First-principles data

Q: What does LDA give for the (100) face of Mg2Sn2GeO8 [C2/m, monoclinic] (slab thickness = 15.0 Å)?
A: The theoretical band-gap energy is 2.39 eV.

Q: What does PET-OMat-S (machine-learned potential) give for CaPtCu2 [R3m]?
A: The incompressibility is 59 GPa.

Q: What does r2SCAN give for SrAu2Ga2 [P4/nmm]?
A: The reflectance at 450 nm is 68 %, the reflectance at 550 nm is 70 %, the reflectance at 633 nm is 70 % and the reflectance at 650 nm is 70 %.

Q: What does PBEsol give for intermetallic Pt2NiGa [I4/mmm, tetragonal]?
A: The single-crystal elastic constant C13 is 198.4 GPa, the single-crystal elastic constant C33 is 282.6 GPa, the single-crystal elastic constant C44 is 95.06 GPa, the largest on-site spin moment is 0.306 μB, the VRH Poisson's ratio is 0.355 and the speed of sound (longitudinal, polycrystalline) is 4.562 km/s.